MgFeAs (P4/nmm, No. 129) was studied in r2SCAN meta-GGA, where its average Bader volume of Mg equals 6.0 Å³, its average Bader volume of Fe equals 13.6 Å³ and its average Bader volume of As equals 29.0 Å³.

Within r2SCAN+U+rVV10, Rb2WBr4Cl2 (C2/m, No. 12) is found to have an average on-site plus induced spin moment μs per W of 2 μ_B.

Within r2SCAN shifted to the HSE06 gap, Tl2UV2S6 (C2/m, No. 12) is found to have a refractive index along the b axis at 589 nm of 2.77, a principal refractive index at 589 nm (axis inclined 8° to c) of 2.81 and a n(589 nm) nearly ⊥ bc of 3.29.

GaSiTe (R-3m) was studied in r2SCAN + spin-orbit coupling, where its energy separation of the spin-split valence bands equals 0.00 meV, its valence-band spin-splitting coefficient α equals 0.00 eV Å, its conduction band spin-splitting energy equals 0.00 meV and its spin-splitting coefficient α for conduction electrons equals 0.00 eV Å.